{"compound": "Au2 Ge1 Ni1 O4", "space_group": "P2/m, No. 10", "system": "at 300 K", "method": "r2SCAN+U", "lattice thermal conductivity [W/mK]": 19, "lattice thermal conductivity κ_l in the absence of isotopic disorder [W/mK]": 20, "lattice thermal conductivity at a grain size of 100 nm [W/mK]": 11, "phonon thermal diffusivity [mm²/s]": 7.1, "constant-volume heat capacity [MJ/(m³ K)]": 2.73, "specific-heat-weighted anharmonic phonon linewidth in percent of frequency": 1.1}
{"compound": "Ba1 Gd2 Te4", "space_group": "Pnma, No. 62", "system": "at 300 K", "method": "r2SCAN+rVV10", "lattice thermal conductivity [W/mK]": 1.5, "lattice thermal conductivity κ_l in the absence of isotopic disorder [W/mK]": 1.5, "lattice thermal conductivity at a grain size of 100 nm [W/mK]": 1.1, "phonon thermal diffusivity [mm²/s]": 1.3, "constant-volume heat capacity [MJ/(m³ K)]": 1.13, "specific-heat-weighted anharmonic phonon linewidth in percent of frequency": 1.3}
{"compound": "Sr3CoScO6", "space_group": "R-3c", "system": "at 300 K", "method": "r2SCAN+U", "lattice thermal conductivity (κ_l) along [100] [W/mK]": 6.7, "b-direction phonon thermal conductivity k_ph [W/mK]": 6.7, "lattice thermal conductivity along the c axis [W/mK]": 14}
{"compound": "TiGeO4", "space_group": "Cmmm", "system": "at 300 K", "method": "r²SCAN", "lattice thermal conductivity (κ_l) along [100] [W/mK]": 13, "b-direction phonon thermal conductivity k_ph [W/mK]": 16, "lattice thermal conductivity along the c axis [W/mK]": 28}